Calculated properties

Calculations on a nitrogen-on-oxygen substitution in Ta4Cu2O11 in C2/c with r²SCAN, against HSE06's band edges yield a dopant acceptor ionization energy EA − EV of 0.64 eV and a deepest defect energy level (above the VBM or below the CBM, whichever is closer) of 0.64 eV.